| Crystal | Space group | Theory | Result |
|---|---|---|---|
| Cu2ICl | I-42d, no. 122 | r²SCAN | absolute value of eQV_zz/h at the iodine nucleus 69.2 MHz; I NQR frequency ν_NQR (highest line) 20.8 MHz; EFG Vzz (Cl) 2.38 ×10²¹ V/m²; EFG asymmetry parameter η at the Cl site 0.00; absolute value of eQV_zz/h at the chlorine nucleus 4.70 MHz; Cl NQR frequency ν_NQR (highest line) 2.35 MHz |
| Ca5Mg2Ni2 | Cmce, no. 64 | r²SCAN | absolute value of eQV_zz/h at the nickel nucleus 2.83 MHz; Ni NQR frequency ν_NQR (highest line) 1.42 MHz |
| CsNaPbCl6 | P312, no. 149 | r2SCAN+rVV10 | absolute value of eQV_zz/h at the sodium nucleus 0.580 MHz; Na NQR frequency ν_NQR (highest line) 0.290 MHz; EFG Vzz (Pb) -1.01 ×10²¹ V/m²; EFG asymmetry parameter η at the Pb site 0.00; EFG Vzz (Cl) 18.9 ×10²¹ V/m²; EFG asymmetry parameter η at the Cl site 0.11 |
| La2Au4GeBi | P-3m1, no. 164 | r²SCAN | absolute value of eQV_zz/h at the germanium nucleus 48.4 MHz; Ge NQR frequency ν_NQR (highest line) 8.07 MHz; EFG Vzz (Bi) -36.3 ×10²¹ V/m²; EFG asymmetry parameter η at the Bi site 0.00; absolute value of eQV_zz/h at the bismuth nucleus 370 MHz; Bi NQR frequency ν_NQR (highest line) 61.7 MHz |
| Y8CoZn2 | C2/m, no. 12 | r²SCAN | absolute value of eQV_zz/h at the zinc nucleus 12.4 MHz; Zn NQR frequency ν_NQR (highest line) 3.51 MHz |
| Cs5NbS4Br2 | Amm2, no. 38 | r2SCAN+rVV10 | absolute value of eQV_zz/h at the bromine nucleus 28.8 MHz; Br NQR frequency ν_NQR (highest line) 14.7 MHz |
| Sr2LaN2 | R-3m, no. 166 | r2SCAN+rVV10 | absolute value of eQV_zz/h at the lanthanum nucleus 10.5 MHz; La NQR frequency ν_NQR (highest line) 2.26 MHz; EFG Vzz (N) 0.42 ×10²¹ V/m²; EFG asymmetry parameter η at the N site 0.00; absolute value of eQV_zz/h at the nitrogen nucleus 0.207 MHz; N NQR frequency ν_NQR (highest line) 0.155 MHz |
| LiCmTiO4 | P4/nmm, no. 129 | r²SCAN | absolute value of eQV_zz/h at the titanium nucleus 17.7 MHz; Ti NQR frequency ν_NQR (highest line) 3.79 MHz |